Co₃SnSi₂ in P1, no. 1 | r2SCAN | mean atomic volume: 12.3 Å3/atom
Hf₂Si in Pnma, no. 62 | r2SCAN | mean atomic volume: 18.5 Å3/atom
Al₃B₃As₄Sb₂ in P3m1, no. 156, +1.5% (0001) biaxial strain, out-of-plane dimension fixed | AM05 (remark: doubtful: the k-mesh, or the interpolation on it, may be too coarse) | E_strain: 3.658 meV atom⁻¹ | average in-plane stress (tensile positive): 2.119 GPa
La₃PtZn₃ in Imm2, no. 44 | r2SCAN | computed E_gap: 0.00 eV
Sc₂ZnSe in Cmcm, no. 63 | r2SCAN | rigidity modulus: 48.5 GPa | modulus of elasticity: 122 GPa | Poisson ratio: 0.26 | density ρ: 4.90 g/cm3 | incompressibility K: 83.5 GPa | elastic anisotropy index Aᵁ: 1.2
Ga2TaSbO8 in Cmmm, at 300 K | r2SCAN | lattice heat conductivity: 14 W m-1 K-1 | κ_L (isotopically pure): 14 W m-1 K-1 | lattice thermal conductivity of a polycrystal with 100 nm grains: 9.3 W m-1 K-1 | lattice thermal diffusivity: 5.0 mm²/s | C_V per unit volume: 2.82 MJ/(m³ K) | specific-heat-weighted anharmonic phonon linewidth in percent of frequency: 1.8
TaPd₂Pt in P4/mmm, no. 123, in the VPd₂Pt lattice | HISS | lowest optical-branch frequency at the BZ center (negative for an imaginary mode): 108.4 1/cm
(NH4)2NaGaF6 in Fm-3m, electrons | r2SCAN with spin–orbit coupling | Seebeck coefficient (1e+18 cm⁻³ doping, 600 K): -506 μV K⁻¹ | Seebeck coefficient (1e+19 cm⁻³ doping, 600 K): -310 μV K⁻¹ | Seebeck coefficient (1e+20 cm⁻³ doping, 600 K): -133 μV K⁻¹